DFT results

[r2SCAN] tetragonal Ga2MgSiAs4 [I-42m]: largest Pockels coefficient = 3.24 pm/V, largest n3r = 107 pm/V, largest n3r over the permittivity along the field = 8.60 pm/V
[r2SCAN] tetragonal ZnCdS2 [I-42d]: largest Pockels coefficient = 2.98 pm/V, largest n3r = 38.4 pm/V, largest n3r over the permittivity along the field = 4.28 pm/V
[r2SCAN and r2SCAN+rVV10] CaAu2GeSe2S2 [C2]: largest Pockels coefficient = 1.83 pm/V, largest n3r = 32.1 pm/V, largest n3r over the permittivity along the field = 3.84 pm/V
[r2SCAN and r2SCAN+rVV10] tetragonal AlInMgTe4 [I-4]: largest Pockels coefficient = 5.29 pm/V, largest n3r = 99.3 pm/V, largest n3r over the permittivity along the field = 10.3 pm/V
[r2SCAN] monoclinic bismuth vanadium tetraoxide (BiVO4) [C2]: largest Pockels coefficient = 12.7 pm/V, largest n3r = 117 pm/V, largest n3r over the permittivity along the field = 7.43 pm/V
[r2SCAN and r2SCAN+rVV10] monoclinic Au2BaGeSe2S2 [C2]: largest Pockels coefficient = 6.45 pm/V, largest n3r = 104 pm/V, largest n3r over the permittivity along the field = 7.70 pm/V
[r2SCAN] Ba2Ag2TeSeF2 [P4mm]: largest Pockels coefficient = 1.29 pm/V, largest n3r = 18.1 pm/V, largest n3r over the permittivity along the field = 1.36 pm/V